First-principles data

When SnSr3At2 in Immm, #71 is calculated with r²SCAN+rVV10, the hole mass (along a) is 0.13 m_e, the hole mass (along b) is 1.4 m_e and the hole mass (along c) is 2.4 m_e. When Au4Pd2Y in I4/mmm, #139 is calculated with r2SCAN meta-GGA, the bulk modulus is 142 GPa. We ran r²SCAN+U+rVV10 on Mn5CuBr12 in C2/m, #12 and found that its electron mass (along b) is 29 m_e and its electron mass (at 11° from a) is 30 m_e. When molybdenum oxytetrachloride (MoOCl4) in I4, #79 is calculated with rVV10, the volume is 23.0 Å³ per atom. When PaInMnO6 in P312, #149 is calculated with HSE06 hybrid DFT, the sizes of the largest moments within atomic spheres (Mn) is 2.68 μB. We ran r2SCAN meta-GGA on MgHf2Nb in P4/mmm and found that its mean Bader basin volume (Mg) is 9.1 Å³, its mean Bader basin volume (Hf) is 25.3 Å³ and its mean Bader basin volume (Nb) is 24.6 Å³. When Al3Ga4InLa2 in P-4m2, #115 is calculated with r2SCAN meta-GGA, the plasma frequency is 4.06 eV, the rms Fermi velocity is 6.05 ×10⁵ m/s, the resistivity times mean free path is 20.2 ×10⁻¹⁶ Ω m², the lowest plasma frequency is 2.83 eV, the highest plasma frequency is 4.56 eV and the resistivity times mean free path along best axis is 16.7 ×10⁻¹⁶ Ω m². When PtRh2V3 in P4/mmm, #123 is calculated with MACE-MPA-0 (machine-learned potential), the shear modulus (Hill average) is 102.6 GPa, the Young's modulus (Hill average) is 267.2 GPa, the elastic constant C11 is 407.6 GPa, the elastic constant C12 is 94.65 GPa, the elastic constant C13 is 159.6 GPa and the elastic constant C33 is 383.0 GPa.